Formula  Symmetry  Method  R(450 nm) [%]  R(550 nm) [%]  R(633 nm) [%]  R(650 nm) [%]
MgCuAu6  P4/mmm  DFT (r2SCAN)  47  56  85  87
Sc6AuZn5  Cmmm  DFT (r2SCAN)  44  47  48  49
Hf4GeSe5  C2/m  DFT (r2SCAN)  37  35  37  37
Y2Al3  Immm  DFT (r2SCAN)  48  53  55  55